Calculated properties

| Compound | Space group | Method | ε$_1$ at 633 nm | Imaginary relative permittivity (2nk) at 633 nm |
|---|---|---|---|---|
| La$_2$Ge$_2$Si | #12 | r2SCAN | 0.95 | 19 |
| ordered Ta$_{0.5}$Nb$_{0.5}$Ir | #123 | r2SCAN | 14 | 18 |
| Ti$_3$CoPd$_2$ | #123 | r2SCAN | -0.14 | 14 |
| Zr$_3$C$_2$As | #194 | r2SCAN | 6.0 | 29 |
| Ba$_2$Ir$_3$AuSn$_4$ | #115 | r2SCAN | -6.5 | 14 |
| LaGaGe | #9 | r2SCAN | 1.6 | 16 |
| tetragonal spinel CuMn$_2$O$_4$ | - | r2SCAN+U | -1.8 | 6.7 |
| Sr$_2$Ir$_3$PdGa$_4$ | #115 | r2SCAN | -6.1 | 22 |
| LuIrSi | #62 | r2SCAN | 6.7 | 13 |
| La$_2$Cu$_7$Ga$_3$ | #10 | r2SCAN | -6.6 | 13 |
| Zr$_4$Ir$_2$N | #227 | r2SCAN | 5.2 | 18 |
| Sc$_2$RuCu | #225 | r2SCAN | -1.4 | 13 |
| Cu$_2$NiSi | #123 | r2SCAN | -5.6 | 16 |
| IrPtAg | #129 | r2SCAN | -25 | 31 |
| Sc2NbRu5Si2 | P4/mbm | r2SCAN | 23 | 21 |
| Sc$_5$Co$_4$Pt | #123 | r2SCAN | 5.5 | 16 |